Crystal, Symmetry, Functional, Result, measured
monoclinic Gd4Ga2O9, P21/c, r²SCAN, rigidity modulus 60.7 GPa; modulus of elasticity in tension 155 GPa; Poisson coefficient 0.28; ρ_calc 6.98 g/cm^3; hydrostatic bulk modulus 117 GPa; elastic anisotropy (universal index) 0.05, -
K4Pd2GeSi9S24, P4/n, r²SCAN, rigidity modulus 10 GPa; modulus of elasticity in tension 24 GPa, -
orthorhombic LaTb2Se4, Cmcm, r2SCAN+rVV10, rigidity modulus 32 GPa; modulus of elasticity in tension 84 GPa, -
tetragonal Ca4MgSn3, I4/mcm, r²SCAN, rigidity modulus 19 GPa; modulus of elasticity in tension 50 GPa, -
Ni5As, C2/m, r²SCAN, rigidity modulus 64.1 GPa; modulus of elasticity in tension 174 GPa; Poisson coefficient 0.35; ρ_calc 9.31 g/cm^3; hydrostatic bulk modulus 195 GPa; elastic anisotropy (universal index) 1.2, -
tetragonal NbMnPd6, P4/mmm, r²SCAN, rigidity modulus 82.6 GPa; modulus of elasticity in tension 215 GPa; Poisson coefficient 0.30; ρ_calc 10.8 g/cm^3; hydrostatic bulk modulus 183 GPa; elastic anisotropy (universal index) 0.50, -
tetragonal Be4B, P4/nmm, r²SCAN, rigidity modulus 160 GPa; modulus of elasticity in tension 348 GPa; Poisson coefficient 0.09; ρ_calc 1.98 g/cm^3; hydrostatic bulk modulus 141 GPa; elastic anisotropy (universal index) 0.21, "shear modulus = 135 GPa (ceramic, contains BeO and BeB2 impurities, some porosity), Poisson's ratio = 0.094 (ceramic, 1.5% voids), density = 1.94 g/cm³ (tetragonal, theoretical density), bulk modulus = 132 GPa (ceramic, contains BeO and BeB2 impurities and some porosity)"
orthorhombic Bi2O2S, Pnnm, r2SCAN+rVV10, rigidity modulus 26 GPa; modulus of elasticity in tension 69 GPa, -
chalcopyrite CuBSe2, I-42d, r2SCAN+rVV10, rigidity modulus 55 GPa; modulus of elasticity in tension 139 GPa, -
CaLaB12, P4/mmm, r²SCAN, rigidity modulus 115 GPa; modulus of elasticity in tension 282 GPa; Poisson coefficient 0.22; ρ_calc 3.60 g/cm^3; hydrostatic bulk modulus 168 GPa; elastic anisotropy (universal index) 1.8, -
tetragonal Ti2IrPdCu2In2, P-4m2, r²SCAN, rigidity modulus 34.4 GPa; modulus of elasticity in tension 96.3 GPa; Poisson coefficient 0.40; ρ_calc 9.99 g/cm^3; hydrostatic bulk modulus 158 GPa; elastic anisotropy (universal index) 6.3, -
orthorhombic Ni5RuPt5Cu, Pmmm, r²SCAN, rigidity modulus 88 GPa; modulus of elasticity in tension 235 GPa, -
rhombohedral Tl3RhO6, R-3, r²SCAN, rigidity modulus 45.0 GPa; modulus of elasticity in tension 121 GPa; Poisson coefficient 0.35; ρ_calc 9.70 g/cm^3; hydrostatic bulk modulus 131 GPa; elastic anisotropy (universal index) 0.31, -
hexagonal Co3SnO8, P63mc, r2SCAN+U, rigidity modulus 71.2 GPa; modulus of elasticity in tension 185 GPa; Poisson coefficient 0.30; ρ_calc 5.59 g/cm^3; hydrostatic bulk modulus 150 GPa; elastic anisotropy (universal index) 0.24, -
tetragonal Mg2Ir3PtSn4, P-4m2, r²SCAN, rigidity modulus 25.1 GPa; modulus of elasticity in tension 70.4 GPa; Poisson coefficient 0.40; ρ_calc 10.5 g/cm^3; hydrostatic bulk modulus 118 GPa; elastic anisotropy (universal index) 1.1, -
Pt5Al3, Cmmm, r²SCAN, rigidity modulus 81 GPa; modulus of elasticity in tension 216 GPa, -